When TiAlN2 (space group R3m) is calculated with rev-vdW-DF2, the conventional cell volume (hexagonal axes, Z = 3) is 136.6 Å³.
We ran r2SCAN+rVV10 on YRuGaSb3 (space group P4mm) and found that its conventional cell volume is 550.3 Å³, its number of atoms in the cell is 24 and its volume per atom is 22.93 Å³.
We ran r2SCAN on CsPdF4 (space group C2/c) and found that its conventional cell volume is 414.2 Å³ and its number of formula units Z is 4.
When Mg2AuGa2 (space group C2/m) is calculated with r2SCAN, the conventional cell volume (20 atoms) is 371.6 Å³ and the volume per atom is 18.58 Å³.
We ran PBEsol on ReAl5 (space group Amm2) and found that its conventional cell volume is 177.6 Å³, its number of formula units Z is 2 and its volume per atom is 14.80 Å³.
When Hf2Se3S (space group P-3m1) is calculated with r2SCAN+rVV10, the conventional cell volume (12 atoms) is 295.0 Å³.
We ran PBEsol on BaCaSn2O6 (space group Pm) and found that its conventional cell volume is 137.2 Å³, its number of atoms in the cell is 10 and its volume per atom is 13.72 Å³.
When Al2Ga2PSb3 (space group Amm2) is calculated with LDA, the conventional cell volume (16 atoms) is 414.4 Å³ and the volume per atom is 25.90 Å³.
We ran r2SCAN on Bi9VO16 (space group P4/n) and found that its conventional cell volume (Z = 2) is 847.6 Å³.
We ran r2SCAN on zinc-blende ZnS (space group F-43m) and found that its conventional cell volume (Z = 4) is 156.5 Å³.
We ran HSEsol on BaTaO3 (space group Pm-3m) and found that its conventional cell volume is 66.46 Å³ and its number of formula units Z is 1.
We ran PET-OMat-S (machine-learned potential) on K2SnI6 (space group P4/mnc) and found that its conventional cell volume (18 atoms) is 800.7 Å³.
When Ag2CuO2 (space group Immm) is calculated with r2SCAN+U, the conventional cell volume is 129.3 Å³ and the number of formula units Z is 2.
When LaZn2Ga2 (space group P4/nmm) is calculated with r2SCAN, the conventional cell volume (Z = 2) is 194.8 Å³.
We ran PBEsol+D3(BJ) on BiTeF (space group P3m1) (remark: doubtful: it relaxed to a cell whose proportions differ from the given one's by over 8%) and found that its conventional cell volume is 67.24 Å³ and its number of atoms in the cell is 3.
When HfTiNi2W2 (space group Imm2) is calculated with PBEsol, the conventional cell volume (12 atoms) is 181.1 Å³.
When LaOS (space group Cmce) is calculated with r2SCAN, the conventional cell volume is 469.4 Å³ and the number of atoms in the cell is 24.
We ran SevenNet-l3i5 (machine-learned potential) on Ca2Sc2CAs2 (space group P-6m2) and found that its conventional cell volume (Z = 1) is 161.4 Å³ and its volume per atom is 23.05 Å³.
We ran r2SCAN+rVV10 on In2GeSe2 (space group P-3m1) and found that its conventional cell volume is 842.4 Å³ and its number of atoms in the cell is 30.
When In2GaAlSe6 (space group R3) is calculated with PBE+D3(BJ), the conventional cell volume (hexagonal axes) is 702.5 Å³, the number of atoms in the cell is 30 and the volume per atom is 23.42 Å³.
When Cd2ZnTe3 (space group Cmc21) is calculated with Stillinger-Weber (force field), the conventional cell volume (Z = 4) is 768.0 Å³.
When BaAl2B2O7 (space group R32) is calculated with PBE, the conventional cell volume (hexagonal axes, 36 atoms) is 548.3 Å³.
When MnFe2Pt4Ni5 (space group Pmm2) is calculated with LDA, the conventional cell volume (Z = 1) is 144.8 Å³.
When Y3C4S (space group Immm) is calculated with r2SCAN, the conventional cell volume (Z = 2) is 254.1 Å³.